First-principles data

DFT (r2SCAN) predicts that hexagonal Sr$_{5}$Ge$_{7}$ (space group #189) has a states at the Fermi level of 0.33 per eV per atom.
DFT (r2SCAN) predicts that monoclinic CaCu$_{2}$In$_{2}$ (space group #12) has a states at the Fermi level of 0.46 per eV per atom.
DFT (r2SCAN) predicts that hexagonal MgZn$_{5}$ (space group #191) has a states at the Fermi level of 0.30 per eV per atom.
r2SCAN+rVV10 gives La3RhSb (space group Pnma) a states at the Fermi level of 0.81 per eV per atom.